First-principles data

IrGa₃ intermetallic (Cmcm) by r²SCAN -> minimum Ir–Ga interatomic distance 2.52 angstrom, Ga–Ga nearest-neighbor distance 2.57 angstrom
AlHKP (P6₃mc) by r²SCAN -> minimum Al–H interatomic distance 1.66 angstrom, minimum Al–P interatomic distance 2.39 angstrom, minimum K–H interatomic distance 2.59 angstrom
Ca2Ni3AuGe4 (P-4m2) by r²SCAN -> minimum Ni–Ge interatomic distance 2.33 angstrom, minimum Au–Ge interatomic distance 2.52 angstrom, minimum Ca–Ge interatomic distance 3.13 angstrom
sodium titanium bromide NaTiBr₄ (P2/m) by r2SCAN+U+rVV10 -> minimum Ti–Br interatomic distance 2.54 angstrom, minimum Na–Br interatomic distance 2.89 angstrom
Ti8CuSn2 (C2/m) by r²SCAN -> minimum Ti–Cu interatomic distance 2.59 angstrom, Ti–Ti nearest-neighbor distance 2.69 angstrom, minimum Ti–Sn interatomic distance 2.85 angstrom
CuNbO3F (P-1) by r²SCAN -> minimum Nb–O interatomic distance 1.77 angstrom, minimum Cu–O interatomic distance 1.86 angstrom, minimum Cu–F interatomic distance 1.97 angstrom
TmAu₃ intermetallic (Pmmn) by r²SCAN -> Au–Au nearest-neighbor distance 2.94 angstrom, minimum Tm–Au interatomic distance 2.95 angstrom
La₄Rh₇Ga₆ intermetallic (Im3̄m) by r²SCAN -> minimum Rh–Ga interatomic distance 2.60 angstrom, minimum La–Rh interatomic distance 3.05 angstrom
Ni3O4 (Cmmm) by r2SCAN+U -> minimum Ni–O interatomic distance 1.86 angstrom
barium cerium manganese oxide Ba₃CeMn₂O₉ (P3̄m1) by r2SCAN+U -> minimum Mn–O interatomic distance 1.89 angstrom, minimum Ce–O interatomic distance 2.21 angstrom, minimum Ba–O interatomic distance 2.77 angstrom
Ag₂SSnTe₃Zn (Cm) by r2SCAN+rVV10 -> minimum Zn–S interatomic distance 2.35 angstrom, minimum Sn–S interatomic distance 2.48 angstrom, minimum Ag–S interatomic distance 2.50 angstrom, minimum Zn–Te interatomic distance 2.65 angstrom
ordered AuGaSe₁.₅S₀.₅ (C2) by r²SCAN -> minimum Au–S interatomic distance 2.37 angstrom, minimum Ga–Se interatomic distance 2.37 angstrom, minimum Au–Se interatomic distance 2.43 angstrom
tricalcium diborate (Ca₃(BO₃)₂) (P1̄) by r²SCAN -> minimum B–O interatomic distance 1.36 angstrom, minimum Ca–O interatomic distance 2.27 angstrom
manganese nickel phosphide Mn₃Ni₂₀P₆ (Fm3̄m) by r²SCAN -> minimum Ni–P interatomic distance 2.15 angstrom, minimum Mn–Ni interatomic distance 2.52 angstrom
Rb6SeI2Cl2 (C2/m) by r2SCAN+rVV10 -> minimum Rb–Se interatomic distance 3.25 angstrom, minimum Rb–Cl interatomic distance 3.26 angstrom, minimum Rb–I interatomic distance 3.66 angstrom
palladium iridium sulfide Pd₂IrS₂ (Ibam) by r²SCAN -> minimum Pd–S interatomic distance 2.31 angstrom, minimum Ir–S interatomic distance 2.34 angstrom